formula & space group & theory & result \\
\hline
CuTeSe & P2₁3 & optPBE-vdW & volume of the unit cell (12 atoms) 272.3 Å³ \\
Pt₁₇SiO₃₆ & P3̄m1 & optB86b-vdW & unit-cell volume (Z = 1) 630.7 Å³ \\
PbCaTi₂O₆ & I4̄2m & PBE+U & conventional cell volume 243.9 Å³; number of atoms in the cell 20 \\
Hf₃Ru₄P₄ & Immm & r²SCAN & unit cell volume (Z = 2) 325.4 Å³; volume per atom 14.79 Å³ \\
Y₄GeS₂Br₄ & P3̄m1 & r²SCAN & volume of the unit cell 325.1 Å³; number of formula units Z 1 \\
ScNbCr₄ & F4̄3m & r²SCAN & volume of the unit cell 358.3 Å³; number of atoms in the cell 24 \\
NaPb₂BiTe₄ & P1 & r2SCAN+rVV10 & cell volume 267.9 Å³; number of atoms in the cell 8; volume per atom 33.49 Å³ \\
Sr₂Ir₃ZnSi₄ & P4̄m2 & r²SCAN & unit-cell volume 178.8 Å³; number of formula units Z 1; volume per atom 17.88 Å³ \\
Mo2S3Se & Cm & PET-OMat-S+D3(BJ) (machine-learned potential) & cell volume 432.8 Å³; number of formula units Z 4 \\
HfTa3Ge4As4 & P4mm & r²SCAN & conventional cell volume (12 atoms) 207.5 Å³ \\
ZrNbGaC & P6̄m2 & GGA-PBEsol & unit-cell volume 121.8 Å³; number of atoms in the cell 8 \\
HoPd2Ge2 & P4/nmm & GGA-PBEsol & cell volume V (10 atoms) 177.8 Å³ \\
Y₃Sc₅C₂N₂S₄ & Cm & HISS & cell volume V 510.5 Å³; number of formula units Z 2 \\
TaZrN₂ & P6̄ & GGA-PBE & unit-cell volume 146.7 Å³; number of atoms in the cell 12; volume per atom 12.22 Å³ \\
fluorite-type PtGa2 & Fm-3m & RPBE & unit cell volume (Z = 4) 222.9 Å³ \\
Mg₆SiGe₃ & Immm & r²SCAN & conventional cell volume 779.7 Å³; number of formula units Z 4 \\